DFT results

tetragonal SnSiS4 (space group P-4m2, no. 115)
functional: PBE+D3(BJ)
unit cell volume: 137.6 Å³
number of formula units Z: 1